Compound, Space group, Case, Method, Remark, Calculated bandgap [eV], observed
In8La2Zn, P4/mmm, -, r2SCAN, -, 0.00, -
Ba2B6O9(OH)4, P21, on the r2SCAN structure, DD-RSH-CAM with spin-orbit coupling, -, 9.69, -
In2O16Rb2Te6, P-1, -, HSE06, -, 4.31, -
At6CdFr2Sr, P2_1/c, -, HSE06, -, 2.44, -
BeMg4S5, I-4m2, -, B1WC, -, 4.46, -
Hf3Se10Ti2, C2/m, "sheet, 2-layer", LDA, -, 0.00, -
CaIn4Pt6Sr, P6/mmm, -, SCAN, -, 0.00, -
Sr2V0.625Sn0.375O4, I4/mmm, random alloy, HSE06, -, 2.69, -
Ge2.222Si0.778N4, P6_3/m, random alloy, HSE06, -, 4.32, -
CaO6WZr, P-31c, -, HSE06, -, 5.02, -
Fe2O18Se6Zn3, P2_1/c, -, r²SCAN+U, -, 2.62, -
CuTeSeCl, P21/c, -, HSE06, -, 1.75, -
Cs3RbRhO4, Cm, +3.6% shear strain between [010] and [100], M08-HX, -, 5.08, -
GdS24Sc22Te12Ti, Pm, -, HSE06, -, 1.50, -
Ac2CeCs3Te6, C2/m, -, HSE06, -, 2.39, -
Ga2SeS, P-3m1, -, an optimally tuned hybrid with spin-orbit coupling, -, 2.49, -
WPd4, I4/m, -, PBEsol, -, 0.00, -
BiEu2Na3S6, C2/m, -, HSE06, doubtful, 0.94, -
BaBi4Cd4S2Sr3, Amm2, P = 1.5 GPa, PBEsol, -, 0.00, -
beta-gallium monosulfide, P6_3/mmc, +0.75% strain applied along the [0001] axis, r²SCAN+D4, -, 2.00, unstrained GaS (P63/mmc): band gap 2.5 eV
NiTa5W4, P4/mmm, -, HISS, -, 0.00, -
Tl2BaMoBr8, P2/m, -, HSE06, -, 0.00, -
Cs3F6Fe, Fm-3m, -, HSE06, -, 5.33, -
Al2FeNb6, P-62m, -, PBEsol, -, 0.00, -
Ta4ZrNbW2Co4, Amm2, +1.5% biaxial strain in the (001) plane, r²SCAN+SOC, -, 0.00, -
AgCl6KZn2, C2/c, -, HSE06, -, 4.30, -
Hf3Co2In3, P-62m, -, r2SCAN, -, 0.00, -
MnPd2Si, Cmcm, -, r2SCAN, -, 0.00, -
GaMnO6Rh, P4_2nm, -, r²SCAN+U, -, 0.00, -
As5In6P, C222, "+3% equibiaxial strain in (100), other strain components zero", r2SCAN, -, 0.00, -
I3K2Na, Immm, "(100) facet, thickness t = 9.5 Å", r2SCAN, -, 4.05, -
CdCl12Mn5, C2/m, -, HSE06, -, 4.72, -